Computed values

When HfMnSn2 (P21) is calculated with r²SCAN, the net magnetic moment is 0.00 μB/formula unit.
When CoPtNi6 (P4/mmm) is calculated with LDA (remark: another spin order may be lower), the magnetic moment is 5.78 μB/formula unit.
We ran HSE on LaBN2 (I4/mcm) and found that its total magnetic moment per formula unit is 0.00 μB.
When CuZn2F6 (P21/c) is calculated with r²SCAN, the net moment is 1.00 μB/formula unit.
When Y10Ga3As3 (P-62m) is calculated with r²SCAN, the total magnetic moment is 1.30 μB/formula unit.
When HfW6O12 (R-3) is calculated with r²SCAN, the magnetic moment is 0.00 μB per formula unit.
We ran r2SCAN+U on LuFe2HfO6 (Pc) and found that its total magnetic moment per formula unit is 0.00 μB.
When CaHo2O4 (Fd-3m) is calculated with r²SCAN (remark: 4f moments left out), the net moment per formula unit is 0.00 μB.
We ran WC on CuGeF6 (P-1) (remark: other calculations of this phase find no net moment) and found that its total spin moment is 1.00 μB/formula unit.
When rhodochrosite (MnCO3) (R-3c) is calculated with GGA-PBEsol, the magnetic moment is 0.00 μB/formula unit.
When Li3AuMn2O4 (Fddd) is calculated with PBE+U, the net moment is 0.00 μB/formula unit.
When Ca3CoN3 (Cmcm) is calculated with r²SCAN, the total magnetic moment is 0.00 μB/formula unit.